Computed values

According to r2SCAN, Li₂HfZn₃ (space group P4/mmm) has a unit cell volume of 92.29 Å³ and a number of formula units Z of 1.
According to AM05, B19 MgCd has a unit cell volume of 82.70 Å³ and a number of formula units Z of 2.
According to r2SCAN, Mg5PdZn4 (space group P4/mmm) has a unit cell volume (10 atoms) of 170.1 Å³.
At the r2SCAN level, Ba₂Zr₂Al₇Te (space group P3̄m1) shows a unit cell volume (12 atoms) of 318.6 Å³.